According to LAK, rock-salt lead(II) selenide has a conventional cell volume (Z = 4) of 250.6 Å³. According to PBEsol, VScGe (#129) has a conventional cell volume of 99.36 Å³ and a number of formula units Z of 2. At the optB88-vdW level, ZnMgO2 (#115) shows a conventional cell volume of 49.00 Å³ and a number of formula units Z of 1. At the r²SCAN level, Ge2Si (#74) shows a conventional cell volume (12 atoms) of 261.9 Å³. At the vdW-DF2 level, Nb4Mo2Si3Ge (Amm2) shows a conventional cell volume (20 atoms) of 332.4 Å³ and a volume per atom of 16.62 Å³. According to PET-MAD-S 1.6 (machine-learned potential), GaCu2BSe4 (#40) has a conventional cell volume (32 atoms) of 621.5 Å³. At the SCAN level, LTB (Li2B4O7) (#110) shows a conventional cell volume of 923.5 Å³ and a number of formula units Z of 8. According to PBEsol, ZnTiHf (#129) has a conventional cell volume of 104.7 Å³, a number of atoms in the cell of 6 and a volume per atom of 17.44 Å³. According to PBEsol, BiIn3Au2 (#160) has a conventional cell volume (hexagonal axes, 18 atoms) of 443.9 Å³. At the PET-OMat-S (machine-learned potential) level, Cu7MnSb4 (#38) shows a conventional cell volume of 398.8 Å³ and a number of formula units Z of 2. According to r2SCAN+rVV10, thallium trifluoride (TlF3) (#62) has a conventional cell volume of 195.4 Å³ and a number of atoms in the cell of 16. According to SevenNet-0 (machine-learned potential), L12 Cu3Al has a conventional cell volume (4 atoms) of 49.85 Å³ and a volume per atom of 12.46 Å³.